rev-vdW-DF2 gives rhombohedral perovskite AlBiO3 a cell volume V (hexagonal axes, Z = 6) of 335.4 Å³ and a volume per atom of 11.18 Å³. MACE-MPA-0 (machine-learned potential) predicts that Zr3Sc3Rh4In6 in Amm2 has a unit cell volume of 644.1 Å³, a number of atoms in the cell of 32 and a volume per atom of 20.13 Å³. MS-PBEl predicts that GaLi5O4 in P2/m, #10 has a cell volume V of 83.40 Å³ and a number of atoms in the cell of 10. r2SCAN predicts that Be4Rh4La in P4_2/n, #86 has a unit cell volume of 253.3 Å³ and a number of atoms in the cell of 18. r2SCAN gives Ga2Mn3MoC2 in P3m1, #156 a cell volume V (8 atoms) of 94.56 Å³. r2SCAN predicts that PtTa2 in I4/mcm, #140 has a cell volume (Z = 4) of 210.7 Å³. LDA predicts that CdBa3F8 in Pm-3m, #221 has a unit-cell volume (12 atoms) of 203.7 Å³ and a volume per atom of 16.97 Å³. PBEsol gives Mo7Ti in Cmmm, #65 a unit cell volume of 244.3 Å³ and a number of formula units Z of 2. r2SCAN0 predicts that Bi3O4Cl in C2/c, #15 has a unit cell volume of 604.5 Å³ and a number of formula units Z of 4. PBEsol predicts that Pt2ZrSi2 in I4/mmm, #139 has a unit cell volume of 157.9 Å³, a number of formula units Z of 2 and a volume per atom of 15.79 Å³. PBE predicts that NbC in Immm, #71 has a volume of the unit cell (4 atoms) of 45.75 Å³ and a volume per atom of 11.44 Å³. r2SCAN+rVV10 predicts that Rb2Sb4S7 in P-1, #2 has a unit cell volume of 787.0 Å³ and a number of formula units Z of 2. r2SCAN+U predicts that BaFe(CO3)2 in P-1 has a unit-cell volume of 126.2 Å³ and a number of formula units Z of 1. r2SCAN predicts that Rb4MgMoN4 in I222 has a conventional cell volume (Z = 2) of 417.0 Å³. HSEsol+SOC gives PbPd2Sc2 in P4/mbm, #127 a cell volume (Z = 2) of 188.7 Å³ and a volume per atom of 18.87 Å³. r2SCAN gives FeMnB3 in Cmcm, #63 a unit cell volume of 157.6 Å³ and a number of formula units Z of 4. SevenNet-l3i5 (machine-learned potential) gives Na3In2GaO6 in C2/m a cell volume of 300.4 Å³, a number of formula units Z of 2 and a volume per atom of 12.52 Å³. r2SCAN+D3(BJ) predicts that CO2 in Pbcn, #60 (remark: doubtful: two programs disagree under rVV10) has a cell volume V (Z = 4) of 171.2 Å³. vdW-DF-cx predicts that Sn5Se6 in R-3m, #166 has a cell volume V (hexagonal axes) of 885.9 Å³ and a number of atoms in the cell of 33. LDA gives In2Ca3O5Se in P4/mmm, #123 a cell volume V (11 atoms) of 172.9 Å³. PET-MAD-S 1.6 (machine-learned potential) predicts that ZnAg2SiS2Te2 in C2, #5 has a volume of the unit cell of 807.8 Å³, a number of formula units Z of 4 and a volume per atom of 25.24 Å³. r2SCAN gives Cr2Te3 in P-31c, #163 a volume of the conventional unit cell (20 atoms) of 514.8 Å³ and a volume per atom of 25.74 Å³. r2SCAN gives CaKSb in F-43m, #216 a unit-cell volume (12 atoms) of 426.8 Å³ and a volume per atom of 35.57 Å³. LDA predicts that Na2S in Fm-3m has a volume of the conventional unit cell (Z = 4) of 260.5 Å³.